Computed values

With the study of adsorption in HSE06+D4 (starting from r2SCAN's structures), we obtain for Sc5Zr3N8 (01-12) [R-3m, No. 166] an O adsorption energy (HSE06+D4) of -0.15 eV.

With the study of adsorption in HSE06+D4 (starting from r2SCAN+rVV10's structures), we obtain for K2SiAs2 (010) [Ibam, No. 72] an O adsorption energy (HSE06+D4) of 0.31 eV.